Simulation summary

Q: What does r2SCAN give for CaBiO2Cl (P21/m)?
A: The net moment is 0.00 μB per formula unit.

Q: What does r2SCAN+rVV10 give for ThBi₂ (Pnma, no. 62)?
A: The net moment per formula unit is 0.00 μB.

Task: estimate the r2SCAN+U result for Bi₃FeO₇ (P2₁, no. 4).
Answer: net moment 0.00 μB per formula unit

Q: What does r2SCAN give for Bi₂O₃(SeO₄) (P1, no. 1)?
A: The net magnetic moment is 0.5 μB/formula unit.

Task: estimate the HSE06 result for Fe₃MnB₂ (Fmm2, no. 42).
Answer: magnetic moment 11.15 μB/formula unit

Task: estimate the PBE result for CaIrO3 (Cmcm) (remark: other calculations of this phase find no net moment).
Answer: magnetic moment 0.77 μB/formula unit

Q: What does r2SCAN+rVV10 give for PdAs₂S₄ (R3̄m, no. 166)?
A: The total magnetic moment is 0.00 μB/formula unit.

Q: What does r2SCAN give for InPaO₄ (I4₁/a, no. 88)?
A: The net moment per formula unit is 0.00 μB.

Task: estimate the r2SCAN result for AgHg3SbO6 (R-3c).
Answer: total magnetic moment 0.00 μB per formula unit

Task: estimate the r2SCAN+rVV10 result for Rh₅VTe₂S₂ (P4mm, no. 99).
Answer: net moment 0.00 μB per formula unit

Q: What does r2SCAN give for Li₂Mg₆Cu (P3̄m1, no. 164)?
A: The total spin moment is 0.00 μB/formula unit.

Q: What does PBEsol give for Ru₃Ga (Fm3̄m, no. 225) (remark: another spin order may be lower)?
A: The magnetic moment per formula unit is 1.30 μB.

Q: What does HSE06 give for Sr₃CaSn₄O₁₂ (Pm, no. 6)?
A: The net moment is 0.00 μB/formula unit.

Task: estimate the r2SCAN result for Ti₂GeSi (Pmc2₁, no. 26).
Answer: magnetic moment 0.00 μB per formula unit

Q: What does optB86b-vdW give for stannous chloride (P3, no. 143)?
A: The net magnetic moment is 0.00 μB per formula unit.

Q: What does r2SCAN+rVV10 give for Cu2CdSiS4 (I-42m)?
A: The magnetic moment per formula unit is 0.00 μB.

Q: What does r2SCAN give for ZrRuSb (P6₃mc, no. 186)?
A: The magnetic moment is 0.00 μB per formula unit.

Q: What does HSE06 give for PdGe2O6 (Pnnm)?
A: The net moment is 0.00 μB/formula unit.

Q: What does r2SCAN give for K₅Ni₂O₆ (Cm, no. 8)?
A: The net magnetic moment is 0.00 μB/formula unit.

Q: What does r2SCAN give for WI₂Cl₂ (Cmmm, no. 65)?
A: The net magnetic moment is 2.0 μB/formula unit.

Q: What does r2SCAN+rVV10 give for K₄Pa₃ZrTe₈ (R3̄m, no. 166)?
A: The total spin moment is 0.00 μB/formula unit.

Task: estimate the r2SCAN result for Be₄SiP₄ (P4̄3m, no. 215).
Answer: magnetic moment per formula unit 0.00 μB

Task: estimate the r2SCAN result for PaBi (R-3m).
Answer: total spin moment 0.00 μB per formula unit

Q: What does r2SCAN+rVV10 give for KH2PO4 (P-1)?
A: The net moment is 0.00 μB per formula unit.